Calculated properties

formula; symmetry; measured; theory; result
CrCuBaS₃; P2₁/m; -; r2SCAN shifted to the HSE06 gap; "refractive index in the long-wavelength limit 2.71; ε_inf 7.34; real refractive index (589 nm) 3.13; long-wavelength birefringence 0.211; optical anisotropy Δn (589 nm) 0.472; direct optical absorption onset E_onset at 1 μm⁻¹ 1.59 eV"
MnMgSi₂O₆; C2/c; MnMgSi2O6 (kanoite, P21/c): refractive index = 1.715 (at 589 nm, least principal value, natural, Mn1.02Mg0.88Fe0.10); r2SCAN+U shifted to the HSE06 gap; "refractive index in the long-wavelength limit 1.65; ε_inf 2.73; real refractive index (589 nm) 1.67; long-wavelength birefringence 0.011; optical anisotropy Δn (589 nm) 0.011; Abbe number 65"
WTlKS₄; P2₁/m; -; r2SCAN+rVV10 shifted to the HSE06 gap; "refractive index in the long-wavelength limit 2.40; ε_inf 5.75; real refractive index (589 nm) 2.61; long-wavelength birefringence 0.041; optical anisotropy Δn (589 nm) 0.075; Abbe number 7.1"
CaNi₂V₂O₁₈P₄; Pmc2₁; -; r2SCAN+U shifted to the HSE06 gap; "refractive index in the long-wavelength limit 1.95; ε_inf 3.81; real refractive index (589 nm) 2.09; long-wavelength birefringence 0.165; optical anisotropy Δn (589 nm) 0.282; direct optical absorption onset E_onset at 1 μm⁻¹ 2.33 eV"
C₁₂H₁₀F₃N₃O; P1̄; -; r2SCAN+rVV10 shifted to the HSE06 gap; "refractive index in the long-wavelength limit 1.68; ε_inf 2.82; real refractive index (589 nm) 1.71; long-wavelength birefringence 0.194; optical anisotropy Δn (589 nm) 0.221; Abbe number 27"
PaAgTl₂Te₄; P2/m; -; r2SCAN+rVV10 shifted to the HSE06 gap; "refractive index in the long-wavelength limit 3.47; ε_inf 12.1; real refractive index (589 nm) 3.81; long-wavelength birefringence 0.380; optical anisotropy Δn (589 nm) 0.479; direct optical absorption onset E_onset at 1 μm⁻¹ 1.11 eV"
NaH₃As₂O₇; C2/m; -; r2SCAN shifted to the HSE06 gap; "refractive index in the long-wavelength limit 1.63; ε_inf 2.65; real refractive index (589 nm) 1.64; long-wavelength birefringence 0.018; optical anisotropy Δn (589 nm) 0.019; Abbe number 57"
OsKOCl₄; C2/m; -; r2SCAN+rVV10 shifted to the HSE06 gap; "refractive index in the long-wavelength limit 2.55; ε_inf 6.48; long-wavelength birefringence 1.008; optical anisotropy Δn (589 nm) 3.577; direct optical absorption onset E_onset at 1 μm⁻¹ 1.54 eV"
FeGaO3; P1; -; r2SCAN+U shifted to the HSE06 gap; "refractive index in the long-wavelength limit 2.08; ε_inf 4.33; real refractive index (589 nm) 2.16; long-wavelength birefringence 0.057; optical anisotropy Δn (589 nm) 0.065; Abbe number 19"
CuPS₃; P4₂/mnm; -; r2SCAN shifted to the HSE06 gap; "refractive index in the long-wavelength limit 2.51; ε_inf 6.28; real refractive index (589 nm) 2.75; long-wavelength birefringence 0.239; optical anisotropy Δn (589 nm) 0.359; direct optical absorption onset E_onset at 1 μm⁻¹ 2.55 eV"
BaFeS₂O₈; P1̄; -; r2SCAN+U shifted to the HSE06 gap; "refractive index in the long-wavelength limit 1.67; ε_inf 2.79; real refractive index (589 nm) 1.69; long-wavelength birefringence 0.005; optical anisotropy Δn (589 nm) 0.006; Abbe number 65"
CuLaCaS₃; Pnma; -; r2SCAN shifted to the HSE06 gap; "refractive index in the long-wavelength limit 2.58; ε_inf 6.68; real refractive index (589 nm) 2.81; long-wavelength birefringence 0.034; optical anisotropy Δn (589 nm) 0.049; direct optical absorption onset E_onset at 1 μm⁻¹ 2.57 eV"
NpLi₈S₆; R3̄; -; r2SCAN shifted to the HSE06 gap; "refractive index in the long-wavelength limit 2.09; ε_inf 4.35; real refractive index (589 nm) 2.16; long-wavelength birefringence 0.026; optical anisotropy Δn (589 nm) 0.032; Abbe number 18"
K₃PH₆; Cmc2₁; -; r2SCAN shifted to the HSE06 gap; "refractive index in the long-wavelength limit 1.66; ε_inf 2.76; real refractive index (589 nm) 1.71; long-wavelength birefringence 0.074; optical anisotropy Δn (589 nm) 0.092; Abbe number 18"
PdNiMgF₆; P4₂nm; -; r2SCAN+U shifted to the HSE06 gap; "refractive index in the long-wavelength limit 1.56; ε_inf 2.43; real refractive index (589 nm) 1.57; long-wavelength birefringence 0.033; optical anisotropy Δn (589 nm) 0.034; Abbe number 49"
Hg3SnTe2Cl6; C2/m; -; r2SCAN+rVV10 shifted to the HSE06 gap; "refractive index in the long-wavelength limit 2.35; ε_inf 5.50; real refractive index (589 nm) 2.55; long-wavelength birefringence 0.422; optical anisotropy Δn (589 nm) 0.566; Abbe number 7.6"
MgAgKCl₆; C2; -; r2SCAN+rVV10 shifted to the HSE06 gap; "refractive index in the long-wavelength limit 2.22; ε_inf 4.94; long-wavelength birefringence 0.927; optical anisotropy Δn (589 nm) 1.082; direct optical absorption onset E_onset at 1 μm⁻¹ 1.30 eV; calculated E_onset − Eg 0.07 eV"
NpGeI₆; C2/m; -; r2SCAN+rVV10 shifted to the HSE06 gap; "refractive index in the long-wavelength limit 2.48; ε_inf 6.17; real refractive index (589 nm) 2.86; long-wavelength birefringence 0.262; optical anisotropy Δn (589 nm) 0.375; direct optical absorption onset E_onset at 1 μm⁻¹ 1.58 eV"
NiRe₂O₈·4H₂O; P1̄; -; r2SCAN+U+rVV10 shifted to the HSE06 gap; "refractive index in the long-wavelength limit 1.81; ε_inf 3.28; real refractive index (589 nm) 1.85; long-wavelength birefringence 0.047; optical anisotropy Δn (589 nm) 0.052; Abbe number 31"
TiTl₂RbBr₆; P1̄; -; r2SCAN+U+rVV10 shifted to the HSE06 gap; "refractive index in the long-wavelength limit 1.95; ε_inf 3.79; real refractive index (589 nm) 2.02; long-wavelength birefringence 0.024; optical anisotropy Δn (589 nm) 0.033; direct optical absorption onset E_onset at 1 μm⁻¹ 3.52 eV"
WRb₃O₃F₃; R3; -; r2SCAN shifted to the HSE06 gap; "refractive index in the long-wavelength limit 1.62; ε_inf 2.63; real refractive index (589 nm) 1.64; long-wavelength birefringence 0.099; optical anisotropy Δn (589 nm) 0.109; Abbe number 45"
Re₃Tl₂S₆; C2/c; -; r2SCAN shifted to the HSE06 gap; "refractive index in the long-wavelength limit 3.16; ε_inf 9.96; real refractive index (589 nm) 3.76; long-wavelength birefringence 0.059; optical anisotropy Δn (589 nm) 0.100; direct optical absorption onset E_onset at 1 μm⁻¹ 2.09 eV"
PmNdO₂S; P3m1; -; r2SCAN shifted to the HSE06 gap; "refractive index in the long-wavelength limit 2.18; ε_inf 4.75; real refractive index (589 nm) 2.24; long-wavelength birefringence 0.002; optical anisotropy Δn (589 nm) 0.001; Abbe number 27"
KTl(SeH)2; I4/m; -; r2SCAN shifted to the HSE06 gap; "refractive index in the long-wavelength limit 2.31; ε_inf 5.34; real refractive index (589 nm) 2.51; long-wavelength birefringence 0.090; optical anisotropy Δn (589 nm) 0.097; direct optical absorption onset E_onset at 1 μm⁻¹ 2.83 eV"
Na8Sb2Se; Immm; -; r2SCAN+rVV10 shifted to the HSE06 gap; "refractive index in the long-wavelength limit 2.61; ε_inf 6.80; real refractive index (589 nm) 3.04; long-wavelength birefringence 0.114; optical anisotropy Δn (589 nm) 0.103; direct optical absorption onset E_onset at 1 μm⁻¹ 1.23 eV"
RbLuGeS3; P21/m; -; r2SCAN+rVV10 shifted to the HSE06 gap; "refractive index in the long-wavelength limit 2.46; ε_inf 6.08; real refractive index (589 nm) 2.76; long-wavelength birefringence 0.445; optical anisotropy Δn (589 nm) 0.881; direct optical absorption onset E_onset at 1 μm⁻¹ 1.88 eV"
Bi₂CeCs₃Se₆; C2/m; -; r2SCAN+rVV10 shifted to the HSE06 gap; "refractive index in the long-wavelength limit 2.42; ε_inf 5.85; real refractive index (589 nm) 2.55; long-wavelength birefringence 0.143; optical anisotropy Δn (589 nm) 0.180; direct optical absorption onset E_onset at 1 μm⁻¹ 4.20 eV"
BiMn3(BO3)4; C2; -; r2SCAN+U shifted to the HSE06 gap; "refractive index in the long-wavelength limit 2.01; ε_inf 4.06; real refractive index (589 nm) 2.08; long-wavelength birefringence 0.270; optical anisotropy Δn (589 nm) 0.313; Abbe number 19"
BaN₂H₄; I4₁/amd; -; r2SCAN shifted to the HSE06 gap; "refractive index in the long-wavelength limit 1.62; ε_inf 2.61; real refractive index (589 nm) 1.64; long-wavelength birefringence 0.004; optical anisotropy Δn (589 nm) 0.002; Abbe number 29"
AlMnLa₂S₆; P2₁/c; -; r2SCAN shifted to the HSE06 gap; "refractive index in the long-wavelength limit 2.92; ε_inf 8.52; real refractive index (589 nm) 2.95; long-wavelength birefringence 0.220; optical anisotropy Δn (589 nm) 0.294; direct optical absorption onset E_onset at 1 μm⁻¹ 1.37 eV"
C₁₂H₁₄N₂O₄S; Pc; -; r2SCAN+rVV10 shifted to the HSE06 gap; "refractive index in the long-wavelength limit 1.78; ε_inf 3.18; real refractive index (589 nm) 1.84; long-wavelength birefringence 0.106; optical anisotropy Δn (589 nm) 0.110; Abbe number 16"
C₄H₇ClN₂Na₂O₄S; Imma; -; r2SCAN+rVV10 shifted to the HSE06 gap; "refractive index in the long-wavelength limit 1.74; ε_inf 3.01; real refractive index (589 nm) 1.79; long-wavelength birefringence 0.336; optical anisotropy Δn (589 nm) 0.400; Abbe number 18"